Simulation summary

According to r²SCANh, Be8 Mg8 P32 Pb1 Sn15 (space group I$\bar{4}$) has a volume of 22.2 Å3/atom.
According to r²SCAN+rVV10, Ag1 K1 Se1 (space group P4/nmm) has an E_above_hull of 8 meV per atom, a cohesive energy E$_c$ of 3.06 eV per atom and a mass per unit volume of 4.93 g/cm^3. When it is measured, the density is 4.84 g/cm³ (PbFCl type, X-ray density, X-ray diffraction).
At the r2SCAN level, disodium cyanamide (space group C2/m) shows a magnetic moment of 0.00 Bohr magnetons per atom.
At the r2SCAN level, Al1 Ir1 Ru1 Zr1 (space group F$\bar{4}$3m) shows a 11 component of the elastic stiffness tensor in Voigt notation of 390 GPa, a 12 component of the elastic stiffness tensor in Voigt notation of 136 GPa and a 44 component of the elastic stiffness tensor in Voigt notation of 115 GPa.
According to r2SCAN, Cu5 O18 Te3 Zn4 (space group C2/c) has a 44 component of the elastic stiffness tensor in Voigt notation of 56.4 GPa, a 55 component of the elastic stiffness tensor in Voigt notation of 44.5 GPa, a 66 component of the elastic stiffness tensor in Voigt notation of 13.8 GPa, a 15 component of the elastic stiffness tensor in Voigt notation of -8.1 GPa, a 25 component of the elastic stiffness tensor in Voigt notation of 0.3 GPa and a 35 component of the elastic stiffness tensor in Voigt notation of -3.1 GPa.
According to r2SCAN, Al4 Au3 Cu4 (space group I4/mmm) has a colour parameter L* of 83, a CIELAB a* (+ red, − green) of 3, a color parameter b* of 3 and a chroma C* of 4.
According to PBEsol, Cs2 I6 Po1 (space group I4/m) (+3% biaxial strain in the (001) plane) has an average high-frequency dielectric constant of 5.337, a zero-frequency electronic refractive index (directional average) of 2.310 and a Δn (n$_e$ − n$_o$) of 0.026.
According to r²SCAN+U, F8 K2 Ni3 (space group R$\bar{3}$m) has a maximum zone-center phonon frequency without the nonanalytic correction of 428 cm-1, a relative contribution of the strongest band to the total infrared intensity of 36 %, an I$_{IR}$ of the most intense line of 790 km/mol per formula unit, a volume-normalised total infrared band strength of 11.26 km/mol per Å³ and a ν (strongest IR line) of 375 cm-1.
At the r2SCAN level, ZnPt2RhO6 (space group Cmmm) shows a Fermi-level density of states g(E$_F$) in the presence of SOC of 0.34 per eV per atom and a spin-orbit-corrected cohesive energy E$_{coh}$ of 4.28 eV per atom.
At the r2SCAN level, Hf4C2Se (space group R-3m) shows a 450 nm reflectance of 35 %, a 550 nm reflectance of 42 %, a 633 nm reflectance of 49 % and a 650 nm reflectance of 50 %.
At the r2SCAN level, Co1 Sc4 Zn1 (space group F$\bar{4}$3m) shows a magnetic moment of 0.00 Bohr magnetons per atom.
At the r2SCAN level, Na3Ca2TaS6 (space group C2/m) shows a magnitude of C$_Q$(Ta) of 377 MHz and a highest-frequency Ta NQR line of 79.4 MHz.
According to r2SCAN, Al1 Ga8 Mg6 (space group R$\bar{3}$) has a ΔE$_f$ of -0.01 eV per atom.
At the r²SCAN+rVV10 level, KSnAs (space group P63mc) (at 600 K) shows a phononic part of the thermal conductivity for heat flow along the crystallographic a axis of 1.9 W/m-K, a b-axis lattice thermal conductivity of 1.9 W/m-K and a κ$_L$,c of 1.0 W/m-K.
At the r²SCAN+U level, LiMnBO3 (space group P-6) (at 600 K) shows a cutoff frequency for 50% of the phonon heat transport of 75 cm-1 and a cutoff frequency for 90% of the phonon heat transport of 226 cm-1.
According to r²SCAN+U, Fr$_2$VOF$_4$·H$_2$O (space group C2/c) has an electron effective mass m$_n$* (density of states) of 5.5 mₑ, an effective density of states for electrons at room temperature of 3.2e+20 cm^-3, an energy offset of the next same-spin conduction band of 0.01 eV, an energy of the opposite-spin conduction band minimum above the CBM of 0.76 eV, a hole density-of-states effective mass of 23 mₑ and an effective valence band density of states (300 K) of 2.8e+21 cm^-3.